Calculated properties

When MgCu2In2 [Pmmn] is calculated with r²SCAN, the average QTAIM charge of Mg is 1.57 e, the average QTAIM charge of Cu is -0.76 e and the average QTAIM charge of In is -0.02 e.
We ran r²SCAN on strontium copper oxide (Sr$_{3}$Cu$_{2}$O$_{5}$) [#71] and found that its average QTAIM charge of Sr is 1.56 e, its average QTAIM charge of Cu is 0.96 e and its average QTAIM charge of O is -1.32 e.
When potassium indium sulfide (KIn$_{5}$S$_{8}$) [#12] is calculated with r²SCAN, the average QTAIM charge of K is 0.86 e, the average QTAIM charge of In is 1.42 e and the average QTAIM charge of S is -1.00 e.
We ran r²SCAN on BaAg$_{2}$Al$_{4}$ intermetallic [#65] and found that its average QTAIM charge of Ba is 1.23 e, its average QTAIM charge of Ag is -1.29 e and its average QTAIM charge of Al is 0.34 e.
We ran r²SCAN on Y$_{2}$Ag$_{5}$ intermetallic [#72] and found that its average QTAIM charge of Y is 1.69 e and its average QTAIM charge of Ag is -0.67 e.
When cerium ytterbium selenide (CeYbSe$_{3}$) [#63] is calculated with r2SCAN+rVV10, the average QTAIM charge of Ce is 1.85 e, the average QTAIM charge of Yb is 1.71 e and the average QTAIM charge of Se is -1.19 e.
We ran r2SCAN+rVV10 on BSF [P21/m] and found that its average QTAIM charge of B is 1.91 e, its average QTAIM charge of S is -1.05 e and its average QTAIM charge of F is -0.86 e.
When C14H18Cl2N2O2Pd [P21/c] is calculated with r2SCAN+rVV10, the average QTAIM charge of N is -1.12 e, the average QTAIM charge of H is 0.15 e, the average QTAIM charge of Pd is 0.70 e, the average QTAIM charge of C is 0.17 e, the average QTAIM charge of O is -1.16 e and the average QTAIM charge of Cl is -0.59 e.
We ran r²SCAN on Cu2PSe3 [Imm2] and found that its average QTAIM charge of Cu is 0.44 e, its average QTAIM charge of P is 0.36 e and its average QTAIM charge of Se is -0.41 e.
We ran r²SCAN on ErFe5P3 [Pnma] and found that its average QTAIM charge of Er is 1.62 e, its average QTAIM charge of Fe is 0.41 e and its average QTAIM charge of P is -1.22 e.
When LiTl$_{2}$CmCl$_{6}$ [#2] is calculated with r2SCAN+rVV10, the average QTAIM charge of Li is 0.92 e, the average QTAIM charge of Tl is 0.78 e, the mean net atomic charge of curium from Bader analysis is 2.04 e and the average QTAIM charge of Cl is -0.75 e.
When CuS2 [R-3m] is calculated with r²SCAN, the average QTAIM charge of Cu is 0.67 e and the average QTAIM charge of S is -0.34 e.